| formula | space group | functional | frequency of the lowest Γ-point optical mode (negative values denote imaginary frequencies) [cm⁻¹] | average linear thermal expansion coefficient at 300 K [ppm/K] | mode-averaged Grüneisen parameter at T = 300 K | Cp (300 K) [J/(mol K)] | entropy at 298.15 K [J/(mol K)] |
|---|---|---|---|---|---|---|---|
| ordered In₀.₄Ga₀.₄Al₀.₂As | I4̄m2 | PET-OMAD-S (machine-learned potential) | 43.78 | 3.976 | 0.458 | 46.74 | 72.28 |
| Cr3Si-type PtTa₃ | - | PET-OMAD-S (machine-learned potential) | 95.44 | 6.590 | 1.870 | 97.76 | 158.48 |